Formula, Space group, System, Theory, Cubic anharmonic force as a percentage of the harmonic force at classical thermal displacements, Percentage contribution of four-phonon processes to the scattering of heat-carrying phonons, Tunnelling contribution as a percentage of thermal conductivity
lanthanum orthoantimonate (LaSbO4), "P21/c, no. 14", at 300 K, r2SCAN meta-GGA, 14, 7, 11
Cs3BiSe3 (cesium bismuth selenide), "P213, no. 198", at 300 K, r2SCAN+rVV10, 28, 14, 41
Fe2Ge3O8, "C2/m, no. 12", at 600 K, r2SCAN+U, 18, 9, 10
BiRuTe, P21/c, at 600 K, r2SCAN meta-GGA, 19, 4, 2
AgAl3As2Te2, "P-4m2, no. 115", at 300 K, r2SCAN+rVV10, 18, 21, 3
LTT Nd2NiO4, -, at 300 K, r2SCAN+U, 15, 8, 19
ZnBeTe2 (zinc beryllium telluride), "P-4m2, no. 115", at 300 K, r2SCAN+rVV10, 18, 12, 0.00
plumbic oxide (PbO2), "I41/amd, no. 141", at 300 K, r2SCAN meta-GGA, 16, 19, 7
scandium sesquiselenide (Sc2Se3), "C2/c, no. 15", at 300 K, r2SCAN meta-GGA, 19, 7, 5
aluminum(III) oxide (Al2O3), "Pna21, no. 33", at 600 K, r2SCAN meta-GGA, 16, 16, 35
CsTmCoS3 (cesium thulium cobalt sulfide), "Cmcm, no. 63", at 600 K, r2SCAN+rVV10, 28, 21, 9
Ba2Ag2NpS5 (barium silver neptunium sulfide), "C2/m, no. 12", at 300 K, r2SCAN+rVV10, 21, 12, 8
post-perovskite CaPtO3, -, at 300 K, r2SCAN meta-GGA, 14, 5, 1
scandium sesquitelluride (Sc2Te3), "R-3, no. 148", at 300 K, r2SCAN+rVV10, 19, 5, 4
indium(II) sulfide (InS), "Pnnm, no. 58", at 300 K, r2SCAN meta-GGA, 19, 6, 1
La2TeS2, "Immm, no. 71", at 300 K, r2SCAN+rVV10, 18, 25, 3